[r²SCAN] Ca2ZnGa6 (C2/m): volume = 19.6 Å³ per atom